First-principles data

Y7Rh6Sn23 (P-3m1) | DFT-r2SCAN | states at Fermi level with spin-orbit coupling 0.21 per eV per atom
Mo2PtCo (Pmm2) | DFT-PBEsol | lowest optical phonon at the zone centre (negative if imaginary) 126.3 cm⁻¹
C16H12CdCl2N4O2 (C2/c), (10-1) face, H-terminated, with H (out of CH), half a layer of C, C (out of CH), H (out of CH), half a layer of C, C (out of CH), H and C beneath, from the bulk band edges | DFT-HSE06 | surface ionization energy 5.9 eV
CsRbCo2Cl8 (P-1) | r²SCAN+U+rVV10 | nearest neighbours (Co–Cl) 2.17 Å | nearest neighbours (Rb–Cl) 3.28 Å | nearest neighbours (Cs–Cl) 3.49 Å
YScAl2N4 (I-4m2) | DFT-r2SCAN | onset of strong absorption (10 per μm) 3.019 eV | reflectance at 589 nm 24.07 % | refractive index at 589 nm 2.923 | extinction coefficient at 589 nm 0.094 | refractive index at 193 nm 2.820 | extinction coefficient at 193 nm 1.194
HgCdF5 (C2/c) | DFT-r2SCAN | nearest neighbours (Hg–F) 2.05 Å | nearest neighbours (Cd–F) 2.15 Å
Al8As3N5 (I-4m2) | DFT-r2SCAN | volume 14 Å³ per atom
Mg3Te2Se (Cc), F_Te center, 4a (0.39, 0.08, 0.14) | r²SCAN+rVV10 with HSE06 band edges | zero phonon line (hole capture at charge 0) 2.39 eV | relaxation energy (hole capture at charge 0) 1.13 eV | mean phonon energy (hole capture at charge 0) 22 meV | lower bound on the Huang Rhys factor (hole capture at charge 0) 52.5 | classical barrier to nonradiative capture (hole capture at charge 0) 0.35 eV | emission peak if radiative (hole capture at charge 0) 1.25 eV
Mg2Sc2Pt3 (R-3m), (11-20) face, film thickness 9.1 Å | HISS (remark: doubtful: it includes the strain energy of another functional's geometry) | surface energy 1.3 J/m²
MgHfIrTl (F-43m) | PBEsol+D3(BJ)-ATM | lowest optical phonon at the zone centre (negative if imaginary) 128.6 cm⁻¹ | birefringence (extraordinary less ordinary index) 0.000
Ta2RhPd6 (C2/m) | DFT-r2SCAN | interband ε2 (0.5 eV) 78 | interband ε2 (0.75 eV) 47 | interband ε2 (1 eV) 39 | interband ε2 (1.25 eV) 38 | interband ε2 (1.5 eV) 35 | interband ε2 (2 eV) 25
TaW on amorphous SiO2 | r²SCAN with HSE06 band edges (remark: a learned potential made the glass; doubtful) | hole barrier 5.206 eV
Ce2Sc2Si2C (I4/mmm) | DFT-r2SCAN | states at the Fermi level per eV per atom of its element (Ce 5d) 0.17 | states at the Fermi level per eV per atom of its element (Ce 4f) 0.94 | states at the Fermi level per eV per atom of its element (Sc 3d) 0.058 | states at the Fermi level per eV per atom of its element (Si 3p) 0.057 | states at the Fermi level per eV per atom of its element (C 2p) 0.036
NiTeSe5 (P1) | r²SCAN+rVV10 | density 5.51 g/cm³ | energy above competing phases 55 meV/atom | cohesive energy 3.09 eV/atom | states at Fermi level 0.16 per eV per atom
alpha-As2Te3, uniaxially strained by +3% along [001] | rev-vdW-DF2 | calculated smallest direct gap 0.478 eV [observed: unstrained As2Te3 (C2/m): band gap = 1.0 eV (298 K)]
PON (P41), (210) face | DFT-r2SCAN | surface energy 1.5 J/m²